Simulation summary

crystal & space group & theory & result \\
\hline
NbRuAl$_2$ & I-4m2, tetragonal & GGA-PBEsol & lowest zone-center optical phonon frequency (negative if imaginary) 139.2 cm-1 \\
Ca$_3$Si$_8$P$_8$Cl$_6$ & C2, monoclinic & r²SCAN+rVV10 & E$_f$ -1.1 eV per atom \\